First-principles data

r²SCAN gives Na(N2H4)2(BH4) in Cc a powder SHG coefficient of 0.13 pm/V, a maximum second-order NLO coefficient d for co-polarized fundamental and SH waves of 0.24 pm/V and a nonlinear optical Miller delta δ_M of 0.055 pm/V.

r²SCAN predicts that Cu2InBSe4 in I-4 has a powder SHG coefficient of 71.5 pm/V, a maximum second-order NLO coefficient d for co-polarized fundamental and SH waves of 97.7 pm/V and a nonlinear optical Miller delta δ_M of 0.124 pm/V.

r²SCAN predicts that InAsO3 in R3m has a powder SHG coefficient of 2.64 pm/V, a maximum second-order NLO coefficient d for co-polarized fundamental and SH waves of 6.24 pm/V and a nonlinear optical Miller delta δ_M of 0.162 pm/V.

r²SCAN predicts that huntite-type TmAl3(BO3)4 has a powder SHG coefficient of 1.17 pm/V, a maximum second-order NLO coefficient d for co-polarized fundamental and SH waves of 1.69 pm/V and a nonlinear optical Miller delta δ_M of 0.132 pm/V.